Computed values

rubidium sodium silver antimonide (Rb3NaAg2Sb2) (Pm, #6) / r²SCAN+rVV10 / V_zz at the Na nucleus: 0.51 ×10²¹ V/m² / asymmetry parameter of the electric field gradient at Na: 0.02 / magnitude of e²qQ/h at the Na site: 1.29 MHz / highest pure quadrupole resonance frequency of sodium: 0.647 MHz / V_zz at the Ag nucleus: -18.8 ×10²¹ V/m² / asymmetry parameter of the electric field gradient at Ag: 0.21
chalcopyrite CuGaS2 (I-42d, #122) / PBE0 / rigidity modulus μ of the isotropic aggregate: 37.9 GPa / tensile modulus (isotropic): 98.2 GPa / orientation-averaged Poisson's ratio: 0.297 / elastic stiffness coefficient c11: 110 GPa / elastic stiffness coefficient c12: 63.0 GPa / elastic stiffness coefficient c13: 65.8 GPa
CaSc2TiO6 (R3), Sc vacancy, site 3a at 0 0 0.72 / HSE06 hybrid DFT (remark: further charges may be stable) / (3+/2+) charge transition level below the CBM: 4.59 eV / (2+/0) charge transition level above the VBM: 1.17 eV / (2+/0) charge transition level below the CBM: 4.03 eV / (0/3-) charge transition level above the VBM: 1.69 eV / (0/3-) charge transition level below the CBM: 3.52 eV
intermetallic Zr3Pt3ZnAl2 (Amm2, #38) / r2SCAN meta-GGA / average Bader volume of Zr: 13.7 Å^3 / average Bader volume of Pt: 28.8 Å^3 / average Bader volume of Zn: 14.7 Å^3 / average Bader volume of Al: 8.1 Å^3
F-43m AlP(110) grown on C2/c NdNbO4(010) / r²SCAN+rVV10 / work of separation per unit area: 0.971 J/m2 / shortest distance across the interface: 1.83 Å / interfacial dipole energy: 1.50 eV
NaNiUS3 (Cmcm) / r2SCAN meta-GGA / total DOS at the Fermi energy calculated with SOC: 0.31 per eV per atom
calcium gallium telluride (CaGa2Te4) (Cccm, #66) / r²SCAN+rVV10 / hole effective mass along b: 0.35 m_0 / m*_h,a: 0.64 m_0 / m*_h,∥c: 0.71 m_0
zinc-blende InP, Sn incorporated on the In sublattice, under the most favorable growth conditions for the defect / r²SCAN+rVV10 with HSE06 band edges (remark: further charges may be stable) / formation energy (E_F = E_g/2): -0.06 eV